## AsCTa₂ [R3m, #160]
DFT-r2SCAN results
unscreened plasma energy of the conduction electrons: 5.90 eV
lowest principal unscreened plasma frequency: 5.72 eV
lowest plasmon energy: 22.36 eV
solar absorptance of an opaque sample: 44 %
luminous transmittance of a 10 nm thick film: 27 %
hyperbolic bandwidth: 0.00 eV

## Ag₂GaZn₂ [P4/mbm, #127]
DFT-r2SCAN results
unscreened plasma energy of the conduction electrons: 6.87 eV
lowest principal unscreened plasma frequency: 6.56 eV
lowest plasmon energy: 10.47 eV
plasmonic FOM (−Re ε/Im ε) at 633 nm: 1.7
solar absorptance of an opaque sample: 17 %
luminous transmittance of a 10 nm thick film: 17 %

## YCoNiSi2 [I-4m2]
DFT-r2SCAN results
unscreened plasma energy of the conduction electrons: 5.04 eV
lowest principal unscreened plasma frequency: 4.47 eV
lowest plasmon energy: 17.06 eV
plasmonic FOM (−Re ε/Im ε) at 633 nm: 0.18
solar absorptance of an opaque sample: 46 %
luminous transmittance of a 10 nm thick film: 42 %

## Ca₃N₆TaZr₂ [C2/m, #12]
DFT-r2SCAN results
unscreened plasma energy of the conduction electrons: 3.69 eV
lowest principal unscreened plasma frequency: 3.58 eV
lowest plasmon energy: 1.39 eV
transparency window width above the plasmon energy: 1.13 eV
solar absorptance of an opaque sample: 63 %
luminous transmittance of a 10 nm thick film: 86 %

## Sr2Cu4SbAs3 [P-4m2]
DFT-r2SCAN results
unscreened plasma energy of the conduction electrons: 4.51 eV
lowest principal unscreened plasma frequency: 1.90 eV
lowest plasmon energy: 14.17 eV
solar absorptance of an opaque sample: 50 %
luminous transmittance of a 10 nm thick film: 46 %
hyperbolic bandwidth: 0.67 eV

## Hf₄RhZn [P4/mmm, #123]
DFT-r2SCAN results
unscreened plasma energy of the conduction electrons: 4.01 eV
lowest principal unscreened plasma frequency: 2.92 eV
lowest plasmon energy: 13.64 eV
solar absorptance of an opaque sample: 44 %
luminous transmittance of a 10 nm thick film: 20 %
hyperbolic bandwidth: 0.00 eV

## Bi₂CLa₆ [Fm3̄m, #225]
r2SCAN+rVV10 results
unscreened plasma energy of the conduction electrons: 3.38 eV
lowest plasmon energy: 10.75 eV
solar absorptance of an opaque sample: 47 %
luminous transmittance of a 10 nm thick film: 47 %
interband ε2 averaged over 800–2500 nm: 28

## Ca₂Ir₃V [P6₃/mmc, #194]
DFT-r2SCAN results
unscreened plasma energy of the conduction electrons: 3.72 eV
lowest principal unscreened plasma frequency: 3.32 eV
lowest plasmon energy: 12.10 eV
plasmonic FOM (−Re ε/Im ε) at 633 nm: 0.23
solar absorptance of an opaque sample: 39 %
luminous transmittance of a 10 nm thick film: 20 %

## Ni₉SnTi₂ [P4/mmm, #123]
DFT-r2SCAN results
unscreened plasma energy of the conduction electrons: 1.96 eV
lowest principal unscreened plasma frequency: 1.32 eV
lowest plasmon energy: 14.87 eV
plasmonic FOM (−Re ε/Im ε) at 633 nm: 0.25
solar absorptance of an opaque sample: 35 %
luminous transmittance of a 10 nm thick film: 14 %

## GeLa₂Pd₃Sn₄ [P4̄m2, #115]
DFT-r2SCAN results
unscreened plasma energy of the conduction electrons: 3.89 eV
lowest principal unscreened plasma frequency: 3.01 eV
lowest plasmon energy: 12.53 eV
plasmonic FOM (−Re ε/Im ε) at 633 nm: 0.18
solar absorptance of an opaque sample: 41 %
luminous transmittance of a 10 nm thick film: 27 %

## Ba₂CaLaS₄ [P2/m, #10]
r2SCAN+rVV10 results
unscreened plasma energy of the conduction electrons: 3.18 eV
lowest principal unscreened plasma frequency: 3.01 eV
lowest plasmon energy: 1.42 eV
transparency window width above the plasmon energy: 2.07 eV
solar absorptance of an opaque sample: 70 %
luminous transmittance of a 10 nm thick film: 93 %

## Ir₄Pt₂Rh₃ [C2/m, #12]
DFT-r2SCAN results
unscreened plasma energy of the conduction electrons: 6.81 eV
lowest principal unscreened plasma frequency: 6.27 eV
plasmonic FOM (−Re ε/Im ε) at 633 nm: 0.84
solar absorptance of an opaque sample: 19 %
luminous transmittance of a 10 nm thick film: 10 %
hyperbolic bandwidth: 0.00 eV

## Cu₄Zn [I4/m, #87]
DFT-r2SCAN results
unscreened plasma energy of the conduction electrons: 9.53 eV
lowest plasmon energy: 10.51 eV
plasmonic FOM (−Re ε/Im ε) at 633 nm: 5.8
solar absorptance of an opaque sample: 16 %
luminous transmittance of a 10 nm thick film: 52 %
hyperbolic bandwidth: 0.00 eV

## CuLaPd₄Sb₂ [R3̄m, #166]
DFT-r2SCAN results
unscreened plasma energy of the conduction electrons: 4.21 eV
lowest principal unscreened plasma frequency: 1.99 eV
lowest plasmon energy: 12.25 eV
plasmonic FOM (−Re ε/Im ε) at 633 nm: 0.24
solar absorptance of an opaque sample: 41 %
luminous transmittance of a 10 nm thick film: 35 %

## BBe₅Ni₆ [Cmmm, #65]
DFT-r2SCAN results
unscreened plasma energy of the conduction electrons: 6.35 eV
lowest principal unscreened plasma frequency: 6.17 eV
lowest plasmon energy: 17.79 eV
plasmonic FOM (−Re ε/Im ε) at 633 nm: 0.28
solar absorptance of an opaque sample: 34 %
luminous transmittance of a 10 nm thick film: 30 %

## Tm5Mg24 [I-43m]
DFT-r2SCAN results
unscreened plasma energy of the conduction electrons: 2.95 eV
lowest plasmon energy: 11.38 eV
plasmonic FOM (−Re ε/Im ε) at 633 nm: 1.2
solar absorptance of an opaque sample: 25 %
luminous transmittance of a 10 nm thick film: 26 %
interband ε2 averaged over 800–2500 nm: 58

## Al₂MgZn₆ [Immm, #71]
DFT-r2SCAN results
unscreened plasma energy of the conduction electrons: 7.27 eV
lowest principal unscreened plasma frequency: 6.84 eV
lowest plasmon energy: 12.86 eV
plasmonic FOM (−Re ε/Im ε) at 633 nm: 1.2
solar absorptance of an opaque sample: 18 %
luminous transmittance of a 10 nm thick film: 11 %

## NbSiTi [P6̄2m, #189]
DFT-r2SCAN results
unscreened plasma energy of the conduction electrons: 2.16 eV
lowest principal unscreened plasma frequency: 1.94 eV
lowest plasmon energy: 19.10 eV
plasmonic FOM (−Re ε/Im ε) at 633 nm: 0.14
solar absorptance of an opaque sample: 43 %
luminous transmittance of a 10 nm thick film: 21 %

## NbTaW₂ [F4̄3m, #216]
DFT-r2SCAN results
unscreened plasma energy of the conduction electrons: 7.87 eV
lowest plasmon energy: 14.88 eV
plasmonic FOM (−Re ε/Im ε) at 633 nm: 0.10
solar absorptance of an opaque sample: 35 %
luminous transmittance of a 10 nm thick film: 20 %
interband ε2 averaged over 800–2500 nm: 25